DFT results

Compound; Symmetry; Functional; Remark; Result
La2S; R-3m, no. 166; r²SCAN; -; "unit cell volume (hexagonal axes) 295.9 Å³; number of atoms in the cell 9; volume per atom 32.88 Å³"
manganese molybdate; C2/c, no. 15; rVV10; not the ground state; "unit cell volume 290.7 Å³; number of atoms in the cell 24"
SrZnF4; Cmc21; AM05; -; "unit cell volume (Z = 4) 335.2 Å³; volume per atom 13.97 Å³"
BaHg2Mg5; Immm, no. 71; r²SCAN; -; "unit cell volume 420.2 Å³; number of formula units Z 2; volume per atom 26.26 Å³"